First-principles data

r²SCAN+rVV10 predicts that Sb3SeSn4 (Cmmm) has a ρλ along the worst axis of 14.7 ×10⁻¹⁶ Ω m². r²SCAN+rVV10 predicts that PbC10N2H8Br2 (C2/m) has an E_form of -0.1 eV per atom. r²SCAN gives a (100) slab of GaMg2N4V (Pmn21) (a half-occupied layer of Mg2N2 termination above GaVN2, Mg2N2 and GaVN2) a position of filled surface states above the valence band edge of 0.11 eV, an energy separation of unfilled surface states below the conduction-band bottom of 0.14 eV and an average surface stress (fxx + fyy)/2 (positive in tension) of 2.9 N/m. r²SCAN+rVV10 gives C24H16CuF6O4 (P-1) a hull distance of 259 meV atom⁻¹, an E_coh of 5.19 eV per atom and a ρ of 1.84 g/cm³.